First-principles data

Co6Fe3Ga2Ni in P-3m1 | r²SCAN | incompressibility 205 GPa
Ti4Ru3Cu in Pmmm | PET-OMat-S (machine-learned potential) | incompressibility 181 GPa
Mo3Se8V in Pmm2 | rVV10 | incompressibility 49 GPa
AlMg3Mo5NaO20 in P-1 | r²SCAN | incompressibility 69 GPa
Ca4Rh2Zn3 in C2/m | r²SCAN | incompressibility 45 GPa
Al2As3GaIn3Sb3 in P31m | SevenNet-l3i5 (machine-learned potential) | incompressibility 47 GPa
Pt2SnGeO2 in Pc, 1 + 1 superlattice | MACE-MPA-0 (machine-learned potential) | incompressibility 119 GPa
Hf3PtS7Se in P3m1 | r²SCAN+D3(BJ) | incompressibility 43 GPa
AuGeSc in P6_3mc | DFT-LDA | incompressibility 123 GPa
As4CuMgSn2 in I-4 | r²SCAN+rVV10 | incompressibility 62 GPa
K5PtCuO2 in P4/mmm | MACE-MPA-0 (machine-learned potential) | incompressibility 19 GPa
Ba3CaFe2O9 in P63/mmc | r²SCAN+U | incompressibility 111 GPa
Bi12O20V in I23 | r²SCAN+U | incompressibility 52 GPa
RbSc5Te8 in C2/m | r²SCAN | incompressibility 32 GPa
AgPd in P-6m2 | r²SCAN | incompressibility 143 GPa
La3RhAl3Si2 in P-62m | r²SCAN | incompressibility 81 GPa
HfZn3 in Cmcm | r²SCAN | incompressibility 115 GPa
Al3VZr2 in P6_3/mmc | r²SCAN | incompressibility 120 GPa
Ti6ZnAs2 in P-62m | HSE | incompressibility 145 GPa
Ruddlesden-Popper Cr2O7Sr3 in I4/mmm | r²SCAN | incompressibility 158 GPa
NaPO3NH3 in P63 | r²SCAN | incompressibility 44 GPa
La2OsIrSi4 in Amm2 | SevenNet-0 (machine-learned potential) | incompressibility 114 GPa
MoNb6 in C2/m | r²SCAN | incompressibility 185 GPa
AlK6O3 in P-1 | r²SCAN | incompressibility 7 GPa